DFT results

Calculations on CaYNi₂ (Amm2) with r2SCAN meta-GGA yield an absorption cross section per particle volume (C_abs/V) for a small sphere immersed in water, 400 to 700 nm of 18 μm²/μm³ and an absorption cross section per particle volume (C_abs/V) for a small sphere immersed in water, 700 to 1350 nm of 5.8 μm²/μm³.
Calculations on SrMg₉Ga₃ (C2/m) with r2SCAN meta-GGA yield an absorption cross section per particle volume (C_abs/V) for a small sphere immersed in water, 400 to 700 nm of 9.9 μm²/μm³ and an absorption cross section per particle volume (C_abs/V) for a small sphere immersed in water, 700 to 1350 nm of 2.4 μm²/μm³.
Calculations on WC-type VN with r2SCAN meta-GGA yield an absorption cross section per particle volume (C_abs/V) for a small sphere immersed in water, 400 to 700 nm of 5.9 μm²/μm³ and an absorption cross section per particle volume (C_abs/V) for a small sphere immersed in water, 700 to 1350 nm of 2.1 μm²/μm³.
With r2SCAN meta-GGA, we obtain for YPtCuSn₂ (I-4m2) an absorption cross section per particle volume (C_abs/V) for a small sphere immersed in water, 400 to 700 nm of 17 μm²/μm³ and an absorption cross section per particle volume (C_abs/V) for a small sphere immersed in water, 700 to 1350 nm of 7.5 μm²/μm³.
Calculations on Sc₂AuAl (Amm2) with r2SCAN meta-GGA yield an absorption cross section per particle volume (C_abs/V) for a small sphere immersed in water, 400 to 700 nm of 23 μm²/μm³ and an absorption cross section per particle volume (C_abs/V) for a small sphere immersed in water, 700 to 1350 nm of 5.4 μm²/μm³.
With r2SCAN meta-GGA, we obtain for Pd₂Pt₃Cu₃ (C2/m) an absorption cross section per particle volume (C_abs/V) for a small sphere immersed in water, 400 to 700 nm of 15 μm²/μm³ and an absorption cross section per particle volume (C_abs/V) for a small sphere immersed in water, 700 to 1350 nm of 3.2 μm²/μm³.
With r2SCAN meta-GGA, we obtain for Ag₄Au₄Al (I4/mmm) an absorption cross section per particle volume (C_abs/V) for a small sphere immersed in water, 400 to 700 nm of 35 μm²/μm³ and an absorption cross section per particle volume (C_abs/V) for a small sphere immersed in water, 700 to 1350 nm of 1.3 μm²/μm³.
With r2SCAN meta-GGA, we obtain for TmCuSb2 (P4/nmm) an absorption cross section per particle volume (C_abs/V) for a small sphere immersed in water, 400 to 700 nm of 12 μm²/μm³ and an absorption cross section per particle volume (C_abs/V) for a small sphere immersed in water, 700 to 1350 nm of 6.0 μm²/μm³.
With r2SCAN meta-GGA, we obtain for BaLa₅Ag₆ (Cmmm) an absorption cross section per particle volume (C_abs/V) for a small sphere immersed in water, 400 to 700 nm of 28 μm²/μm³ and an absorption cross section per particle volume (C_abs/V) for a small sphere immersed in water, 700 to 1350 nm of 9.1 μm²/μm³.
With r2SCAN meta-GGA, we obtain for MgSc5N6 (C2/m) an absorption cross section per particle volume (C_abs/V) for a small sphere immersed in water, 400 to 700 nm of 9.5 μm²/μm³ and an absorption cross section per particle volume (C_abs/V) for a small sphere immersed in water, 700 to 1350 nm of 18 μm²/μm³.
Calculations on Co₃Rh₂ (C2/m) with r2SCAN meta-GGA yield an absorption cross section per particle volume (C_abs/V) for a small sphere immersed in water, 400 to 700 nm of 11 μm²/μm³ and an absorption cross section per particle volume (C_abs/V) for a small sphere immersed in water, 700 to 1350 nm of 3.5 μm²/μm³.
Calculations on ScRh3Si7 (R-3c) with r2SCAN meta-GGA yield an absorption cross section per particle volume (C_abs/V) for a small sphere immersed in water, 400 to 700 nm of 8.0 μm²/μm³ and an absorption cross section per particle volume (C_abs/V) for a small sphere immersed in water, 700 to 1350 nm of 2.7 μm²/μm³.